DFT results

r²SCAN+rVV10 with HSE06 band edges gives a P42/mnm MgF2 (101)/Pmn21 Te2SO7 (110) heterostructure, coincidence cell 2 a valence offset (film less substrate) of -2.37 eV and a conduction offset (film less substrate) of 2.44 eV.

r2SCAN predicts that La2Pt3Al9 (C2/c) has a bulk modulus of 117 GPa.

HSE06 predicts that CuInMo3O8 (P63mc) has a calculated band gap of 1.82 eV.

BLYP gives Ir2S3 (Pbcn) an energy of formation of -0.31 eV per atom. Measurements on Ir2S3 (Pbcn) find a formation enthalpy of -56 kcal/mol (298 K).

r²SCAN+U predicts that Ba2WF8 (C2/m) has an electron density of states mass of 11 m_e, an effective density of conduction states at 300 K of 9e+20 per cm³, a distance to the next conduction band of its spin of 1.99 eV, a distance to the conduction bottom of the other spin of 0.97 eV, a hole mass of 19 m_e and a hole density of states mass of 11 m_e.

r2SCAN gives K2Zn2Si8O19 (C2) an electron mass (at 4° from the normal to the ab plane) of 0.61 m_e and an electron mass (across that direction) of 0.53 m_e.

r2SCAN predicts that Sc6CuAl5 (Cmmm) has an elastic constant (C44) of 88.7 GPa, an elastic constant (C55) of 92.3 GPa and an elastic constant (C66) of 11.2 GPa.

HISS gives the (11-20) surface of Ti6GaC (R-3) (11.6 Å film) a density of states within about 0.2 eV of the Fermi level of 0.545 states/eV per atom.

r²SCAN+rVV10 gives GaPSe4 (P-42c) an energy above hull of 13 meV/atom, a cohesive energy of 3.23 eV/atom and a density of 4.19 g/cm³.

r2SCAN predicts that langasite-type La3Ga5HfO14 has a rms displacement along one axis at 298 K (La) of 0.080 Å, a rms displacement along one axis at 298 K (Ga) of 0.077 Å, a rms displacement along one axis at 298 K (Hf) of 0.070 Å and a rms displacement along one axis at 298 K (O) of 0.100 Å.

r2SCAN gives NiCuAs (P4/nmm) (remark: metallic, and in good metals electrons carry most of the heat) a bulk over shear modulus of 4.22, a longitudinal sound speed of 4.68 km/s, a transverse sound speed of 1.98 km/s, a mean sound speed of 2.24 km/s, a Debye temperature of 282 K and a minimum lattice thermal conductivity of 0.86 W/(m K).

r²SCAN+rVV10 gives a (1 1 0)-oriented Hg2TeS surface (P-4m2) (terminated by half a layer of Hg, with TeS beneath) a tensile surface stress averaged over directions of 0.4 N/m.